Simulation summary

According to PBE, tetragonal BiLaO6Sc2 (space group I-42m) has a cell volume (20 atoms) of 268.0 Å³ and a volume per atom of 13.40 Å³.
According to LDA, trigonal Te (space group P3121) has a cell volume (3 atoms) of 94.27 Å³.